- ZnAlCr4S8 [F-43m, cubic], temperature: 300 K: r²SCAN upper cut-off frequency enclosing 50% of the integrated spectral thermal conductivity κ(ω) 56 cm⁻¹, upper cut-off frequency enclosing 90% of the integrated spectral thermal conductivity κ(ω) 147 cm⁻¹
- Na4Ga3Ge3O12Cl [P-43n, cubic], temperature: 600 K: r²SCAN upper cut-off frequency enclosing 50% of the integrated spectral thermal conductivity κ(ω) 39 cm⁻¹, upper cut-off frequency enclosing 90% of the integrated spectral thermal conductivity κ(ω) 96 cm⁻¹
- δ-BiB3O6, temperature: 300 K: r²SCAN upper cut-off frequency enclosing 50% of the integrated spectral thermal conductivity κ(ω) 97 cm⁻¹, upper cut-off frequency enclosing 90% of the integrated spectral thermal conductivity κ(ω) 449 cm⁻¹
- SrLaON [Pmma, orthorhombic], temperature: 300 K: r²SCAN upper cut-off frequency enclosing 50% of the integrated spectral thermal conductivity κ(ω) 51 cm⁻¹, upper cut-off frequency enclosing 90% of the integrated spectral thermal conductivity κ(ω) 141 cm⁻¹
- CuMnSnS4 [Imma, orthorhombic], temperature: 300 K: r²SCAN upper cut-off frequency enclosing 50% of the integrated spectral thermal conductivity κ(ω) 41 cm⁻¹, upper cut-off frequency enclosing 90% of the integrated spectral thermal conductivity κ(ω) 96 cm⁻¹
- ordered CuGa0.5Al0.5O2 [P-3m1, trigonal], temperature: 600 K: r²SCAN upper cut-off frequency enclosing 50% of the integrated spectral thermal conductivity κ(ω) 81 cm⁻¹, upper cut-off frequency enclosing 90% of the integrated spectral thermal conductivity κ(ω) 341 cm⁻¹
- AgCuPSe4 [I-4, tetragonal], temperature: 300 K: r²SCAN+rVV10 upper cut-off frequency enclosing 50% of the integrated spectral thermal conductivity κ(ω) 25 cm⁻¹, upper cut-off frequency enclosing 90% of the integrated spectral thermal conductivity κ(ω) 85 cm⁻¹
- LaY7O12 [C2/c, monoclinic], temperature: 300 K: r²SCAN upper cut-off frequency enclosing 50% of the integrated spectral thermal conductivity κ(ω) 53 cm⁻¹, upper cut-off frequency enclosing 90% of the integrated spectral thermal conductivity κ(ω) 147 cm⁻¹
- Pr2TiO5 [Pnma, orthorhombic], temperature: 600 K: r²SCAN upper cut-off frequency enclosing 50% of the integrated spectral thermal conductivity κ(ω) 55 cm⁻¹, upper cut-off frequency enclosing 90% of the integrated spectral thermal conductivity κ(ω) 242 cm⁻¹
- Co2MnGe [Fm-3m, cubic], temperature: 600 K: r²SCAN upper cut-off frequency enclosing 50% of the integrated spectral thermal conductivity κ(ω) 152 cm⁻¹, upper cut-off frequency enclosing 90% of the integrated spectral thermal conductivity κ(ω) 224 cm⁻¹
- tetragonal LaOF [P4/nmm], at 300 K: r²SCAN upper cut-off frequency enclosing 50% of the integrated spectral thermal conductivity κ(ω) 75 cm⁻¹, upper cut-off frequency enclosing 90% of the integrated spectral thermal conductivity κ(ω) 299 cm⁻¹
- Cu2BeGeS4 [I-42m], at 300 K: r²SCAN upper cut-off frequency enclosing 50% of the integrated spectral thermal conductivity κ(ω) 44 cm⁻¹, upper cut-off frequency enclosing 90% of the integrated spectral thermal conductivity κ(ω) 120 cm⁻¹
- LiBaAs [P-6m2, hexagonal], temperature: 300 K: r²SCAN+rVV10 upper cut-off frequency enclosing 50% of the integrated spectral thermal conductivity κ(ω) 62 cm⁻¹, upper cut-off frequency enclosing 90% of the integrated spectral thermal conductivity κ(ω) 109 cm⁻¹
- LuY7O12 [I212121, orthorhombic], temperature: 300 K: r²SCAN upper cut-off frequency enclosing 50% of the integrated spectral thermal conductivity κ(ω) 53 cm⁻¹, upper cut-off frequency enclosing 90% of the integrated spectral thermal conductivity κ(ω) 111 cm⁻¹
- Ba3Cr2WO9 [P63/mmc, hexagonal], temperature: 300 K: r²SCAN+U upper cut-off frequency enclosing 50% of the integrated spectral thermal conductivity κ(ω) 59 cm⁻¹, upper cut-off frequency enclosing 90% of the integrated spectral thermal conductivity κ(ω) 227 cm⁻¹
- Mg2B24C [P-4n2, tetragonal], temperature: 300 K: r²SCAN upper cut-off frequency enclosing 50% of the integrated spectral thermal conductivity κ(ω) 139 cm⁻¹, upper cut-off frequency enclosing 90% of the integrated spectral thermal conductivity κ(ω) 359 cm⁻¹